Simulation summary

Within r2SCAN meta-GGA, GdRhP [I41md, tetragonal] is found to have a cell volume V of 225.8 Å³ and a number of formula units Z of 4.
Rb2CaH4 [I4/mmm, tetragonal] was studied in DFT (PBEsol), where its cell volume V equals 287.2 Å³ and its number of atoms in the cell equals 14.
Within r2SCAN+rVV10, rock-salt barium telluride is found to have a cell volume V of 346.5 Å³ and a number of atoms in the cell of 8.
Within r2SCAN meta-GGA, LaCuSn2 [Cmcm] is found to have a cell volume V (Z = 4) of 391.4 Å³.
MoReS2Se2 [P-6m2, hexagonal] was studied in rev-vdW-DF2, where its cell volume V equals 112.1 Å³, its number of formula units Z equals 1 and its volume per atom equals 18.68 Å³.
Within r2SCAN+rVV10, Cs2ZrSnTe4 [P2/c, monoclinic] is found to have a cell volume V of 604.0 Å³ and a number of atoms in the cell of 16.
Within DFT (PBE), ordered PtNiGe0.5Si1.5 [Pm, monoclinic] is found to have a cell volume V (8 atoms) of 113.0 Å³ and a volume per atom of 14.13 Å³.
Within MACE-MPA-0 (machine-learned potential), CoCuO4 [I41md] is found to have a cell volume V (24 atoms) of 228.8 Å³.
Within r2SCAN meta-GGA, Hf6In5Sb [Cmmm, orthorhombic] is found to have a cell volume V of 514.8 Å³ and a number of atoms in the cell of 24.
Within r2SCAN meta-GGA, niobium dioxide (NbO2) [I41/a, tetragonal] is found to have a cell volume V (48 atoms) of 562.1 Å³.
Ti3Cu [Immm, orthorhombic] was studied in DFT (PBEsol), where its cell volume V (Z = 2) equals 121.1 Å³.
MgSrF2 [R-3m, rhombohedral] was studied in vdW-DF3-opt1, where its cell volume V (hexagonal axes) equals 223.2 Å³, its number of atoms in the cell equals 12 and its volume per atom equals 18.60 Å³.
Within r2SCAN+rVV10, HfPd3 [Pm-3m, cubic] is found to have a cell volume V (Z = 1) of 62.43 Å³ and a volume per atom of 15.61 Å³.
Within r2SCAN meta-GGA, MnFe4Pt15 [P4/mmm, tetragonal] is found to have a cell volume V of 294.2 Å³, a number of formula units Z of 1 and a volume per atom of 14.71 Å³.
Within r2SCAN+rVV10, Ni3TiTe5 [P21/m, monoclinic] is found to have a cell volume V (18 atoms) of 412.6 Å³.
Within r2SCAN meta-GGA, PbZnF6 [R-3, rhombohedral] is found to have a cell volume V (hexagonal axes, Z = 3) of 331.9 Å³ and a volume per atom of 13.83 Å³.